SnCuGe [F4̄3m] by PET-OMat-S (machine-learned potential) -> E_form 0.08 eV atom⁻¹
Nb₃Sn₂S₅Se₅ [P3m1] by rVV10 -> E_form -0.68 eV atom⁻¹
CaMgFeTe₃ [Pmc2₁] by r²SCAN -> E_form -0.92 eV atom⁻¹
MnFe2(PO4)3 [C2/c] by r2SCAN+U -> E_form -2.19 eV atom⁻¹
ZnLa₂N₂ [I4/mmm] by WC (remark: doubtful: it includes the strain energy of another functional's geometry) -> E_form -1.22 eV atom⁻¹
Rb₂Ce₂USe₆ [C2/m] by r2SCAN+rVV10 -> E_form -1.87 eV atom⁻¹
Rb₃Nd₂SmO₆ [C2/m] by r²SCAN -> E_form -2.81 eV atom⁻¹
Sc₄GeC₂S [P6̄m2] by r²SCAN -> E_form -1.14 eV atom⁻¹
Nb₃O₇F [Cm] by r²SCAN -> E_form -2.96 eV atom⁻¹
Hf3Zr2Sn2 [C2/m] by r²SCAN -> E_form -0.34 eV atom⁻¹
Rb₄CdV₅O₁₅Cl [P4] by r²SCAN -> E_form -2.45 eV atom⁻¹
ordered LiMg₀.₅Hg₀.₅As [P4̄m2] by r²SCAN -> E_form -0.64 eV atom⁻¹